DFT results

## orthorhombic Ti2ZnGe3 (Amm2)
r2SCAN, harmonic results
ratio of the lowest phonon gap's upper edge to its lower (1 if there is no gap) by r2SCAN: 1
zero-point energy by r2SCAN: 33.7 meV per atom
vibrational entropy at 298 K by r2SCAN: 186.6 J/(mol K)